When CaPo (Fm-3m) is calculated with a thermal average over PBEsol's bands (fitted to HSE06's, with spin-orbit coupling), the conductivity effective mass of holes from the HSE06 band structure is 0.362 m_0.